Simulation summary

r2SCAN+rVV10 shifted to the HSE06 gap run on monoclinic C6H14N4 (C2/c) finished: refractive index at long wavelengths = 1.69, electronic permittivity = 2.87, refractive index at 589 nm = 1.74, birefringence at long wavelengths = 0.311, birefringence at 589 nm = 0.381, Abbe number = 19
r2SCAN+rVV10 shifted to the HSE06 gap run on cubic Cs2CaSnCl6 (Fm-3m) finished: refractive index at long wavelengths = 1.79, electronic permittivity = 3.20, refractive index at 589 nm = 1.83, Abbe number = 24, onset of direct absorption at 1 per μm = 4.46 eV, calculated onset above band gap = 0.00 eV
r2SCAN+rVV10 shifted to the HSE06 gap run on HgHfSe2 (R-3m) finished: refractive index at long wavelengths = 3.34, electronic permittivity = 11.1, refractive index at 589 nm = 4.14, birefringence at long wavelengths = 0.073, birefringence at 589 nm = 1.359, onset of direct absorption at 1 per μm = 0.81 eV
r2SCAN shifted to the HSE06 gap + spin-orbit coupling run on SrCa2PbBr8 (P2/m) finished: refractive index at long wavelengths = 1.88, electronic permittivity = 3.55, refractive index at 589 nm = 1.95, birefringence at long wavelengths = 0.026, birefringence at 589 nm = 0.027, Abbe number = 19
r2SCAN shifted to the HSE06 gap run on orthorhombic Ba3WN4 (Pbca) finished: refractive index at long wavelengths = 2.28, electronic permittivity = 5.21, refractive index at 589 nm = 2.41, birefringence at long wavelengths = 0.054, birefringence at 589 nm = 0.065, Abbe number = 12
r2SCAN shifted to the HSE06 gap run on orthorhombic barium digermanide (Pnma) finished: refractive index at long wavelengths = 3.62, electronic permittivity = 13.1, refractive index at 589 nm = 4.59, birefringence at long wavelengths = 0.071, birefringence at 589 nm = 0.496, onset of direct absorption at 1 per μm = 1.16 eV
r2SCAN+rVV10 shifted to the HSE06 gap run on triclinic C20H5F5 (P-1) finished: refractive index at long wavelengths = 2.35, electronic permittivity = 5.53, birefringence at long wavelengths = 1.887, onset of direct absorption at 1 per μm = 2.55 eV, calculated onset above band gap = 0.01 eV, onset of direct absorption at 10 per μm = 2.60 eV
r2SCAN shifted to the HSE06 gap run on rhombohedral InNbF6 (R-3m) finished: refractive index at long wavelengths = 1.68, electronic permittivity = 2.83, refractive index at 589 nm = 1.72, birefringence at long wavelengths = 0.022, birefringence at 589 nm = 0.027, Abbe number = 27